Computed values

[DFT-r2SCAN] Co2PdTa (Pmmn, orthorhombic): unit cell volume (8 atoms) = 106.3 Å³, volume per atom = 13.29 Å³
[DFT-r2SCAN] W (Im-3m): unit cell volume (2 atoms) = 31.94 Å³, volume per atom = 15.97 Å³
[DFT-PBEsol] BIr3La (Pm-3m, cubic): unit cell volume = 77.34 Å³, number of atoms in the cell = 5
[PET-OMat-S (machine-learned potential)] AgAuSn2 (P4/mmm): unit cell volume (Z = 1) = 90.10 Å³, volume per atom = 22.52 Å³
[DFT-PBE] Na2NbSbO6 (R3): unit cell volume (hexagonal axes) = 405.3 Å³, number of formula units Z = 3, volume per atom = 13.51 Å³
[DFT-r2SCAN] BaLuScO4 (C2/m): unit cell volume (28 atoms) = 399.8 Å³, volume per atom = 14.28 Å³
[DFT-r2SCAN] Cu16ZnFe7Sn8Se32 (I-42m): unit cell volume = 2945 Å³, number of atoms in the cell = 128
[DFT-r2SCAN] B4Mo3Ti (Pmm2, orthorhombic): unit cell volume (8 atoms) = 82.18 Å³